DFT results

BaCrNiAs2 (space group I-4m2, no. 119), pressurized to 12 GPa | DFT (PBEsol) | lowest optical phonon frequency at Γ (imaginary shown as negative) 123.9 cm-1
GeSi6C (space group P3m1, no. 156) | PET-OMAD-S (machine-learned potential) | lowest optical phonon frequency at Γ (imaginary shown as negative) 65.89 cm-1
Hf5Cr (space group Cmmm) | DFT (r2SCAN) | lowest optical phonon frequency at Γ (imaginary shown as negative) -82.36 cm-1
Pt5Mg (space group P4/mmm, no. 123), constrained to the Pt5Ag lattice | DFT (PBEsol) | lowest optical phonon frequency at Γ (imaginary shown as negative) 46.29 cm-1
TeICl (space group P1, no. 1) | DFT-LDA | lowest optical phonon frequency at Γ (imaginary shown as negative) 23.67 cm-1
Mg2Cd4Se5Te (space group P3m1, no. 156) | DFT (PBEsol) | lowest optical phonon frequency at Γ (imaginary shown as negative) 19.62 cm-1
NaZnIrH6 (space group F-43m) | MACE-MPA-0 (machine-learned potential) | lowest optical phonon frequency at Γ (imaginary shown as negative) -454.8 cm-1
NiAlSn (space group F-43m, no. 216) | DFT (r2SCAN) | lowest optical phonon frequency at Γ (imaginary shown as negative) 206.5 cm-1 | dimensionless electron–phonon coupling λel-ph 0.290 | 300 K electron mean free path 18.05 nm
Ba3Zn3AsP2H3 (space group R3, no. 146) | MACE-MPA-0 (machine-learned potential) | lowest optical phonon frequency at Γ (imaginary shown as negative) 62.90 cm-1
L12 Pt3Ag, under uniaxial strain of +2% in the [110] direction | PET-OMat-S (machine-learned potential) | lowest optical phonon frequency at Γ (imaginary shown as negative) 102.5 cm-1
Ta2Ru3VN6 (space group P-6m2, no. 187) | PET-OMat-S (machine-learned potential) | lowest optical phonon frequency at Γ (imaginary shown as negative) -171.1 cm-1
Ta2Nb2AsN3 (space group Pmm2), +0.8% biaxial strain in the (001) plane | MACE-MPA-0 (machine-learned potential) (remark: doubtful: it relaxed to a cell whose proportions differ from the given one's by over 8%) | lowest optical phonon frequency at Γ (imaginary shown as negative) 58.53 cm-1
Cs2SnCl2I2 (space group I4/mmm), +0.8% biaxial strain in the (100) plane | DFT (PBEsol) | lowest optical phonon frequency at Γ (imaginary shown as negative) 24.83 cm-1
ordered InAs0.75P0.25 (space group Cm, no. 8) | DFT (r2SCAN) | lowest optical phonon frequency at Γ (imaginary shown as negative) 43.54 cm-1
TiPd5Sb (space group P4/mmm) | hybrid DFT (HSE06) | lowest optical phonon frequency at Γ (imaginary shown as negative) 98.08 cm-1
KC (space group Immm, no. 71) | DFT (PBEsol) | lowest optical phonon frequency at Γ (imaginary shown as negative) 113.6 cm-1
PbBiVO5 (space group P-1), -1.5% uniaxial strain along [001] | DFT (r2SCAN) | lowest optical phonon frequency at Γ (imaginary shown as negative) 49.06 cm-1 | average ε∞ 4.846 | static refractive index n(0) averaged over directions 2.201
LaAuO2 (space group R-3m) | DFT (r2SCAN) | lowest optical phonon frequency at Γ (imaginary shown as negative) 82.49 cm-1
ordered Ga0.75Al0.25P0.5Sb0.5 (space group Cmm2, no. 35) | rVV10+SOC | lowest optical phonon frequency at Γ (imaginary shown as negative) 62.95 cm-1
Nb3Co2Cu (space group P-3m1) | PET-OMat-S (machine-learned potential) | lowest optical phonon frequency at Γ (imaginary shown as negative) 86.18 cm-1
molybdenum mononitride (space group P63/mmc, no. 194), -2.4% isotropic strain within the (11-20) plane | hybrid DFT (HSE06) | lowest optical phonon frequency at Γ (imaginary shown as negative) 130.5 cm-1
Mo2Si (space group P-31m, no. 162) | DFT (PBEsol) | lowest optical phonon frequency at Γ (imaginary shown as negative) -36.67 cm-1
Ga2Al3P3As2 (space group R3m) | DFT (PBEsol) | lowest optical phonon frequency at Γ (imaginary shown as negative) 49.19 cm-1 | average ε∞ 9.913 | static refractive index n(0) averaged over directions 3.148
CoPdSi2 (space group Pmc21) | PET-OMat-S (machine-learned potential) | lowest optical phonon frequency at Γ (imaginary shown as negative) 113.9 cm-1